Simulation summary

At the r2SCAN level, titanium niobium carbide (TiNb5C6) [C2/m] shows a N(E_F) of 0.35 per eV per atom.

At the r2SCAN level, Sr6ScGa(BO3)6 [R-3] shows a vibrational contribution to the free energy at 50 K of 89 meV atom⁻¹, a vibrational contribution to the free energy at 100 K of 88 meV atom⁻¹, a vibrational contribution to the free energy at 200 K of 79 meV atom⁻¹, a vibrational contribution to the free energy at 298 K of 64 meV atom⁻¹, a vibrational contribution to the free energy at 600 K of -14 meV atom⁻¹ and a vibrational contribution to the free energy at 1000 K of -170 meV atom⁻¹.

According to r2SCAN, Al(001)/Si(001) interface with Se on the Si site (0.42×10¹⁴ per cm²) (remark: an idealized interface; this method failed its lab check) has a dopant-induced shift of the electron Schottky barrier of -0.07 eV.

According to r2SCAN, ScTaO4 [P21/c] (at 300 K) has a 50% quantile of the κ_L-weighted phonon frequency distribution for a 100 nm grain size of 103 1/cm and a 90% quantile of the κ_L-weighted phonon frequency distribution for a 100 nm grain size of 266 1/cm.